crystal  symmetry  functional  result
NaFePb2O6  R3  r2SCAN  volume of the conventional unit cell (hexagonal axes, 30 atoms) 389.4 Å³
CdPt2In  Pmm2  PET-OMat-S (machine-learned potential)  volume of the conventional unit cell (4 atoms) 71.64 Å³; volume per atom 17.91 Å³
NaSbS2  Pm  PBEsol  volume of the conventional unit cell (4 atoms) 91.83 Å³
Sc4AuAg2Cd  R-3m  optPBE-vdW  volume of the conventional unit cell (hexagonal axes) 494.9 Å³; number of atoms in the cell 24
InGa3P3Sb  P3m1  PET-MAD-S 1.6 (machine-learned potential)  volume of the conventional unit cell 189.3 Å³; number of atoms in the cell 8
PtCu2  C2/m  PET-MAD-S 1.6 (machine-learned potential)  volume of the conventional unit cell (12 atoms) 155.4 Å³
GdNiAu  Imm2  PBE  volume of the conventional unit cell (Z = 4) 239.2 Å³
Ge3MoO6  Ia-3  r2SCAN+U  volume of the conventional unit cell 2062 Å³; number of formula units Z 16
BaSrHf3Se8  Cm  r2SCAN+D3(BJ)  volume of the conventional unit cell (Z = 2) 765.1 Å³
Sn6GeSi3  R3m  LDA  volume of the conventional unit cell (hexagonal axes) 851.8 Å³; number of formula units Z 3
Cs2KInI4  P2/m  r2SCAN+rVV10  volume of the conventional unit cell (Z = 1) 390.5 Å³
BaRuRhP2  I-4m2  r2SCAN  volume of the conventional unit cell 199.4 Å³; number of formula units Z 2
Li2AgAl  F-43m  PBE  volume of the conventional unit cell (Z = 4) 250.7 Å³; volume per atom 15.67 Å³
AuSn  P21/m  PBEsol  volume of the conventional unit cell (Z = 2) 85.87 Å³
Ge7Sb  R3m  r2SCAN  volume of the conventional unit cell (hexagonal axes) 493.7 Å³; number of formula units Z 3; volume per atom 20.57 Å³
Na2MgIn  F-43m  r2SCAN  volume of the conventional unit cell 403.0 Å³; number of formula units Z 4; volume per atom 25.19 Å³
ZnCoMnO3  Cc  r2SCAN  volume of the conventional unit cell 291.1 Å³; number of formula units Z 4
Pt5Sn  P-62m  r2SCAN+D3(BJ)  volume of the conventional unit cell (Z = 1) 94.57 Å³
MgNb4Rh5  P4/mmm  r2SCAN  volume of the conventional unit cell (Z = 1) 154.9 Å³
K2S2  Immm  r2SCAN+rVV10  volume of the conventional unit cell 255.0 Å³; number of formula units Z 2
Ba2NdV3O11  P21/c  HSE06  volume of the conventional unit cell 1057 Å³; number of formula units Z 4
Zn2AlPN4  I-4  r2SCAN  volume of the conventional unit cell (Z = 2) 165.7 Å³
YScN2  P2/m  PET-MAD-S 1.6+D3(BJ) (machine-learned potential)  volume of the conventional unit cell 51.94 Å³; number of atoms in the cell 4; volume per atom 12.99 Å³
CaAlO2  P21/c  r2SCAN  volume of the conventional unit cell (Z = 12) 604.3 Å³
TaWMoN  P4/nmm  PBE  volume of the conventional unit cell (8 atoms) 107.2 Å³
Ti7Ge  C2/m  r2SCAN  volume of the conventional unit cell 1629 Å³; number of formula units Z 12
HfNb3S8  P-3m1  PBE+D3(BJ)  volume of the conventional unit cell 227.4 Å³; number of formula units Z 1; volume per atom 18.95 Å³
NbW2GeSi5  Cm  rev-vdW-DF2  volume of the conventional unit cell 259.2 Å³; number of formula units Z 2
Cs2GeF6  Fm-3m  PBE+D3(BJ)  volume of the conventional unit cell 750.0 Å³; number of formula units Z 4
Zr4Ir3Co  Pm  r2SCAN+rVV10  volume of the conventional unit cell (8 atoms) 141.3 Å³
Nb2SSeTe2  P3m1  BEEF-vdW  volume of the conventional unit cell 152.0 Å³; number of atoms in the cell 6
Ni4PdAlGa2  P4/mmm  PET-OMat-S (machine-learned potential)  volume of the conventional unit cell 99.20 Å³; number of atoms in the cell 8